Computed values

[MACE-MPA-0 (machine-learned potential)] tetragonal ScAu₄As₂ in No. 136: cell volume = 281.8 Å³, number of atoms in the cell = 14
[vdW-DF2] monoclinic LiN₃ in No. 12: volume of the unit cell (8 atoms) = 89.76 Å³
[r2SCAN] OsSi2S2 in P21/c: cell volume V = 161.1 Å³, number of atoms in the cell = 10
[r2SCAN] cubic Sc₃NbP₄ in No. 221: unit cell volume = 142.9 Å³, number of atoms in the cell = 8
[PBEsol] zinc-blende InN: unit cell volume (8 atoms) = 124.2 Å³
[r²SCAN+rVV10] orthorhombic K₂SrO₂ in No. 60: cell volume = 426.4 Å³, number of formula units Z = 4
[r²SCAN+rVV10] monoclinic C₁₃H₉F₄I₂NOS in No. 4: cell volume V = 793.0 Å³, number of atoms in the cell = 62, volume per atom = 12.79 Å³
[HSE06] tetragonal Rb₂FeF₆ in No. 139: volume of the conventional unit cell = 318.4 Å³, number of atoms in the cell = 18, volume per atom = 17.69 Å³